zeta-dimanganese nitride / r²SCAN / formation energy: -0.46 eV/atom
alpha-MnMoO4-type CrVO4 [C2/m] / r²SCAN+U / electron density of states mass: 9.1 m_e / effective density of conduction states at 300 K: 6.9e+20 per cm³ / distance to the next conduction band of its spin: 0.00 eV / hole mass: 12 m_e / hole density of states mass: 12 m_e / effective density of valence states at 300 K: 1e+21 per cm³